Calculated properties

Q: What does r2SCAN give for Hf2Rh5AlB2 (space group P4/mbm)?
A: The electronic DOS at the Fermi energy is 0.40 per eV per atom.